Pb(NH3)2Cl2 (C2/m, No. 12) by r2SCAN+rVV10 shifted to the HSE06 gap => n∞ 1.75, high-frequency dielectric constant ε∞ 3.07, refractive index at a wavelength of 589 nm 1.80, Δn(λ → ∞) 0.098, optical birefringence at 589 nm 0.110, reciprocal dispersive power 25
K3Tl2InO6 (C2/m) by r2SCAN shifted to the HSE06 gap => n∞ 2.03, high-frequency dielectric constant ε∞ 4.12, refractive index at a wavelength of 589 nm 2.12, Δn(λ → ∞) 0.125, optical birefringence at 589 nm 0.145, direct-transition absorption onset at α = 1 × 10⁴ cm⁻¹ 3.02 eV
C18H20CuN2O10S2 (P-1, No. 2) by r2SCAN+rVV10 shifted to the HSE06 gap => n∞ 1.72, high-frequency dielectric constant ε∞ 2.97, refractive index at a wavelength of 589 nm 1.76, Δn(λ → ∞) 0.338, optical birefringence at 589 nm 0.370, reciprocal dispersive power 30
NbB5O10 (P21/c, No. 14) by r2SCAN shifted to the HSE06 gap => n∞ 1.63, high-frequency dielectric constant ε∞ 2.65, refractive index at a wavelength of 589 nm 1.65, Δn(λ → ∞) 0.057, optical birefringence at 589 nm 0.062, reciprocal dispersive power 40